At the r2SCAN+rVV10 level, CdS (Pm-3n, #223) shows a mean electron effective mass of 0.20 m_e. As measured, CdS (wurtzite, P63mc) has an electron mass of 0.21 m_e (300 K).

At the r2SCAN+rVV10 level, orthorhombic Ca3AsN (100) on top of cubic KI (110) shows a work of separation of 0.62 J/m², a shortest distance across of 3.31 Å and an interface dipole of 0.48 eV.